Computed values

## Pd3TlInSe2 (space group R-3m)
DFT-PBE results
unit cell volume (hexagonal axes): 449.4 Å³
number of atoms in the cell: 21

## Ca2ZnO2Br2 (space group C2/m)
r2SCAN+D3(BJ)-ATM results
unit cell volume (Z = 2): 268.5 Å³

## Cs2BeAs2 (space group C2/c)
HSEsol results
unit cell volume: 620.0 Å³
number of atoms in the cell: 20
volume per atom: 31.00 Å³

## LiLaRuH6 (space group P3m1)
DFT-r2SCAN results
unit cell volume (9 atoms): 89.10 Å³

## AuCu (space group P-6m2)
MACE-MPA-0 (machine-learned potential) results
unit cell volume (2 atoms): 30.83 Å³
volume per atom: 15.42 Å³

## Li3Ga8 (space group Immm)
DFT-PBE results
unit cell volume (22 atoms): 418.0 Å³

## SnO (space group Cmc21)
PBE+D3(BJ) results
unit cell volume: 280.1 Å³
number of atoms in the cell: 16
volume per atom: 17.51 Å³

## In3Al3N2As4 (space group P3m1)
DFT-r2SCAN results
unit cell volume: 252.0 Å³
number of formula units Z: 1

## Sc4Hf8Ta4C15 (space group P2/m)
DFT-r2SCAN results
unit cell volume (31 atoms): 387.8 Å³

## Pb2CdF6 (space group I4/mmm)
PBE0 results
unit cell volume: 287.6 Å³
number of atoms in the cell: 18
volume per atom: 15.98 Å³

## Hf2SiNi4Ge4 (space group Immm)
DFT-HSE06 results
unit cell volume (Z = 2): 324.6 Å³

## WMoS4 (space group P-6m2)
GFN1-xTB (tight binding) results
remark: doubtful: it relaxed to a cell whose proportions differ from the given one's by over 8%
unit cell volume (6 atoms): 103.8 Å³
volume per atom: 17.30 Å³

## Y2Pd9Sb (space group P4/mmm)
DFT-r2SCAN results
unit cell volume (Z = 1): 202.1 Å³

## Li2SrSe2 (space group P-3m1)
DFT-PBEsol results
unit cell volume (Z = 1): 113.5 Å³

## Ho6PuO12 (space group R-3)
DFT-r2SCAN results
unit cell volume (hexagonal axes, 57 atoms): 780.3 Å³

## Co3NiSi8 (space group C2/m)
GFN1-xTB (tight binding) results
unit cell volume (Z = 2): 333.4 Å³
volume per atom: 13.89 Å³